Computed values

r²SCAN+rVV10 with HSE06 band edges gives the Cu(100)/single-layer MoSe₂ contact (remark: this method failed a lab check: a barrier's change between two contacts, against spectra) a barrier height ΦBn of 0.667 eV and a barrier height ΦBp of 1.138 eV.

r2SCAN predicts that the (001) surface of Rb2UO2Cl4·2H2O [P-1] (ending in OH over ClH) has a surface energy γ of 0.13 J m⁻².